formula	symmetry	method	result
Ta-Nb-Ru compound Ta5NbRu6	Immm, No. 71	r2SCAN	field gradient Vzz (Nb) -0.79 ×10²¹ V/m²; field gradient's asymmetry (Nb) 0.95; quadrupole coupling size (Nb) 6.11 MHz; highest NQR line (Nb) 0.939 MHz
Na2BaNp2O7 (sodium barium neptunium oxide)	I4/mmm, No. 139	r2SCAN shifted to the HSE06 gap	refractive index at long wavelengths 2.00; electronic permittivity 4.00; refractive index at 589 nm 2.07; birefringence at long wavelengths 0.027; birefringence at 589 nm 0.060; onset of direct absorption at 1 per μm 2.97 eV